BiBa5SbO2 (P4/mmm)
functional: HSE06 with spin–orbit coupling
intrinsic σ/τ along the a axis at room temperature: 2.7e-05 ×10¹⁸ per Ω m s
intrinsic σ/τ along the a axis at 600 K: 0.011 ×10¹⁸ per Ω m s
intrinsic σ/τ along the a axis at 900 K: 0.11 ×10¹⁸ per Ω m s
ratio of c-axis electrical conductivity to relaxation time at room temperature without doping: 4.4e-05 ×10¹⁸ per Ω m s
ratio of c-axis electrical conductivity to relaxation time at 600 K without doping: 0.022 ×10¹⁸ per Ω m s
ratio of c-axis electrical conductivity to relaxation time at 900 K without doping: 0.23 ×10¹⁸ per Ω m s

BaLiSb (P63/mmc), (0001) face, terminated by a half layer of Ba over LiSb
functional: r2SCAN+rVV10
remark: The ionisation energy lies outside the usual range, so it may be wrong
onset of empty surface states below the bulk CB edge: 0.41 eV
isotropic surface stress f (tensile positive): 0.0 N/m

ZnSrAs2O7 (P21/c), conduction electrons
functional: r2SCAN with spin–orbit coupling
largest ratio of power factor to scattering time at room temperature: 2.7 ×10¹⁰ W/(m K² s)
largest ratio of power factor to scattering time at 600 K: 7.7 ×10¹⁰ W/(m K² s)
largest ratio of power factor to scattering time at 900 K: 14 ×10¹⁰ W/(m K² s)

SnSr3Te4 (P4/mmm)
functional: r2SCAN+rVV10
average electron effective mass: 0.20 m₀

Zn3Ir4Nb (P4/mmm)
functional: r2SCAN
N(EF) including spin-orbit coupling: 0.21 per eV per atom
cohesive energy with SOC: 4.95 eV/atom

antiperovskite Mn3IrN (Pm-3m)
functional: r2SCAN with spin–orbit coupling
m_orb(N) for M ∥ c: -0.003 μB
Ir orbital magnetic moment (spin quantization axis along a): 0.025 μB
N orbital magnetic moment (spin quantization axis along a): -0.001 μB

TiSb2(112) (I4/mcm) deposited on CaZn2P2(0001) (P-3m1)
functional: r2SCAN+rVV10
minimum distance across the interface d_min: 2.62 Å
interface dipole barrier: 0.30 eV

SrMnPtO6 (P312)
functional: r2SCAN
shear modulus G: 44.0 GPa
Young modulus: 116 GPa
Poisson's ratio ν: 0.32
ρ_calc: 6.01 g cm⁻³
bulk modulus of elasticity: 96.6 GPa
universal anisotropy index (5G_V/GR + KV/KR − 6): 1.1